Simulation summary

| formula | space group | case | theory | remark | result |
|---|---|---|---|---|---|
| C2As2F12N2Te4 | P21/c | at 4 GPa | r2SCAN+D3(BJ) | - | lowest optical phonon at the zone centre (negative if imaginary) 24.72 cm⁻¹ |
| S3 Se1 Sn7 Te3 | R3m | - | SevenNet-0 (machine-learned potential) | - | lowest optical phonon at the zone centre (negative if imaginary) 20.49 cm⁻¹ |
| Ba1 Mn1 O8 P2 | C2/m | - | r2SCAN+U | - | elastic constant (C44) 50.2 GPa; elastic constant (C55) 44.3 GPa; elastic constant (C66) 56.0 GPa; elastic constant (C15) -20.5 GPa; elastic constant (C25) -14.1 GPa; elastic constant (C35) -15.0 GPa |
| Al5 Ge1 | Cmmm | - | DFT-r2SCAN | - | phonon-limited resistivity at 300 K 5.9 μΩ cm |
| K2TaNbO6 | Imm2 | -2% biaxial strain in the (010) plane | MACE-MPA-0 (machine-learned potential) | - | volume 13.0 Å³/atom |
| Al2 La1 Pd1 Pt1 | P4/nmm | - | DFT-r2SCAN | - | nearest neighbours (Pt–Al) 2.49 Å; nearest neighbours (Pd–Al) 2.52 Å; nearest neighbours (La–Pt) 3.34 Å |
| Ag4Zn3Al2 | P-1 | (12-1) surface | DFT-r2SCAN | - | work function 4.58 eV |
| baddeleyite-type hafnium(IV) oxide | - | K interstitial | r2SCAN with HSE06 band edges | further charges may be stable | unpaired electrons (charge +1) 0.00; unpaired electrons (charge 0) 1 |
| As1 Be1 Na1 | P63/mmc | - | DFT-r2SCAN | - | rms displacement along one axis at 0 K (Na) 0.072 Å; rms displacement along one axis at 0 K (Be) 0.068 Å; rms displacement along one axis at 0 K (As) 0.043 Å |
| Ni2 Ti1 | P63/mmc | (10-10) surface plane, film thickness 4.1 Å | DFT-r2SCAN | - | work function 4.06 eV |
| Cr1 H6 Mg2 | Fm-3m | - | DFT-r2SCAN | - | net magnetic moment 0.22 μB/atom |
| Pnma Sb2S3(100) on top of P42/mnm MgF2(100) | - | - | r2SCAN+rVV10 with HSE06 band edges | - | valence offset (film less substrate) 5.14 eV; conduction offset (film less substrate) -2.71 eV |